Formula & Symmetry & System & Functional & Remark & Result \\
\hline
C₁₂H₁₀N₂O₅ & P1̄ & - & HSE06 & - & calculated minimum direct energy gap 3.30 eV; calculated band gap with SOC 3.29 eV \\
GeSb₂Te₄ & Pbam & 121Sb Mössbauer spectrum & r2SCAN+rVV10 & - & Sb isomer shift relative to InSb -4.31 mm/s; Sb quadrupole coupling constant 8.02 mm/s; zz component of the Sb electric-field-gradient tensor in its principal axis system -18.3 ×10²¹ V/m²; η of the EFG at Sb 0.15 \\
Sr₂Al & C2/m & - & r2SCAN & the magnetic order is undecided & highest magnetic moment on any atom 0.03 μ_B; Js 0.02 T; unsigned degree of spin polarisation at EF 9 % \\
NaTlO & C2/m & - & optB86b-vdW & - & density 7.08 g/cm³; energy relative to competing phases -19 meV per atom \\
1T-PdTe₂(0001) on top of trigonal CaSb₂O₆(101̄1) & - & - & r2SCAN+rVV10 & - & minimum atom–atom distance between film and substrate 2.17 Å; interface dipole -0.430 eV \\
Sc₄Hf₃O₁₂ & R3 & Cuᵢ & r2SCAN, against HSE06's band edges & - & donor ionisation energy (EC − ED) 1.22 eV; acceptor ionisation energy (EA − EV) 4.79 eV; deepest defect transition level, from the nearer of the VBM and CBM 2.29 eV \\
Ge2TeSe & R3m & Se vacancy & r2SCAN+rVV10 with HSE06 band edges & further charges may be stable & acceptor ionization energy (0/-) 0.01 eV; (0/-) thermodynamic transition level below the conduction band edge 0.44 eV; (-/2-) thermodynamic transition level above the valence band edge 0.04 eV; (-/2-) thermodynamic transition level below the conduction band edge 0.41 eV \\
Mn₇Ir & Fm3̄m & - & r2SCAN & - & bulk modulus K 118 GPa \\
Li₄GeO₄ & Cmcm & - & r2SCAN & - & rms displacement of O along the a axis at 298 K 0.083 Å; u_rms(O) along b at 298 K 0.084 Å; rms displacement of O along c at 298 K 0.079 Å \\
LiNiVO₄ & P4₃22 & - & Slack's formula on r2SCAN+U's elastic constants & - & κL (Slack, 300 K) 6.14 W/m·K \\
cubic Fe(110) on top of tetragonal CuAlSe₂(110) & - & - & r2SCAN+rVV10 & - & minimum atom–atom distance between film and substrate 2.35 Å; interface dipole 0.638 eV \\
Y₄Rh & I4₁/amd & - & r2SCAN & - & calculated E_gap 0.00 eV \\
orthorhombic SrSnO₃(001) slab & Pnma & outermost layer 2 O, subsurface O & r2SCAN & - & calculated band gap at the surface 1.98 eV \\
B82 Ni₂In & - & - & r2SCAN & - & ε″ (interband, 3 eV) 10; ε″ (interband, 5 eV) 9.4 \\
CaCo₅P₃ & Cmcm & - & r2SCAN & - & elastic tensor component C44 65.2 GPa; elastic tensor component C55 111 GPa; elastic tensor component C66 113 GPa \\
Fe12CoNi3 & Pm-3m & - & r2SCAN & - & mean density of states in a window of roughly ±0.4 eV centred on EF 0.578 states/eV per atom; spin polarisation of the electronic states near the Fermi level -52.61 %; polycrystalline shear modulus in the Voigt-Reuss-Hill approximation 102.0 GPa; VRH Young's modulus 260.2 GPa; largest on-site spin moment 3.027 μ_B; M_orb for the most magnetic atomic species 0.048 μ_B \\
Cs₃TiF₇ & P4/mbm & - & r2SCAN with spin–orbit coupling & - & hole-band spin splitting 0.00 meV; k-linear spin-splitting coefficient of the valence band 0.00 eV Å; spin splitting of the conduction band 0.00 meV; spin-splitting coefficient αCB 0.00 eV Å \\
Ag₂MgSnS₄ & I4̄ & v_Sn, in the growth that favours it most & r2SCAN with HSE06 band edges & - & E_form at the VBM (q = +2) 1.27 eV; E_form at the VBM (q = +1) 2.83 eV; E_form at the VBM (q = -1) 3.67 eV; E_form at the VBM (q = -2) 5.19 eV \\
Nd₂Co₂SiC & Immm & - & r2SCAN & - & reflectance at 450 nm 43 %; reflectance at 550 nm 51 %; reflectance at 633 nm 51 %; reflectance at 650 nm 51 % \\
monoclinic HfO₂ & - & Mg_Hf-In_Hf complex & HSE06 & the host may rearrange around In_Hf–Mg_Hf(0); the host may rearrange around Mg_Hf(+1) & E_bind (> 0 is attractive) for (In_Hf–Mg_Hf)⁰ formed from In_Hf⁻ + Mg_Hf⁺ 0.91 eV \\
α-quartz SiO2 & P3221 & Pt on Si's site, in the growth that favours it most & r2SCAN with HSE06 band edges & - & formation energy with the Fermi level at midgap 4.43 eV \\
CaRu₂O₆ & P3̄1m & - & PBEsol+U & - & high-frequency dielectric constant 8.65; lattice contribution to the static dielectric constant 11.9; refractive index 2.94; birefringence Δn 1.120; R (below Eg) 0.243; electronic polarizability αe 19.3 Å³ per formula unit \\
HfZr₂Mn₉ & P3m1 & - & r2SCAN & - & resistivity × MFP, worst axis 59.6 ×10⁻¹⁶ Ω m² \\
FePt2Cu & I4/mmm & - & r2SCAN & - & NN Fe–Pt separation 2.65 Å; NN Pt–Cu separation 2.65 Å \\
AgCl₃ & R3̄m & - & rSCAN & - & V/N 26.1 Å³ per atom \\
Fm-3m Cu(100) on Ia-3 AgSbF6(110) & - & - & r2SCAN+rVV10 & this method failed a lab check: work of separation & work of separation 0.933 J/m2 \\
VMoNi₁₂InGa & I4mm & - & PET-OMat-S (machine-learned potential) & - & polycrystalline transverse sound velocity 3.050 km s⁻¹; Debye temperature derived from elastic moduli 445.3 K \\
CrTi₃Se₆ & R3̄ & - & r2SCAN & - & density of states at the Fermi level 0.48 per eV per atom \\
Cd₃S₂Se & R3m & - & PBEsol & - & V/N 25.8 Å³ per atom \\
Cu₂ZnGeSe₂S₂ & Fmm2 & - & r2SCAN & - & zz component of the Se electric-field-gradient tensor in its principal axis system 29.9 ×10²¹ V/m²; η of the EFG at Se 0.53; zz component of the S electric-field-gradient tensor in its principal axis system 12.1 ×10²¹ V/m²; η of the EFG at S 0.20; magnitude of the S quadrupole coupling constant 20.2 MHz; highest ν_NQR(S) 10.2 MHz \\
Nb₂PtAl₃ & P6₃/mmc & - & r2SCAN-L & - & mean density of states in a window of roughly ±0.4 eV centred on EF 0.427 states/eV per atom \\
SrNi₃Au₂ & P6/mmm & - & r2SCAN & - & plasma frequency ωp 4.06 eV; Fermi-surface rms average of vF 3.95 ×10⁵ m/s; electrical resistivity times electron MFP 15.3 ×10⁻¹⁶ Ω m²; minimum plasma energy ħω_p 3.48 eV; maximum plasma frequency 5.01 eV; resistivity–mean free path product along the best axis 11.1 ×10⁻¹⁶ Ω m² \\